Calculated properties

ScNiC2 (#38) by SevenNet-l3i5 (machine-learned potential) → cell volume V (Z = 2) 85.65 Å³
SrCl2 (P-62m) by MACE-MPA-0 (machine-learned potential) → unit cell volume 237.0 Å³, number of atoms in the cell 9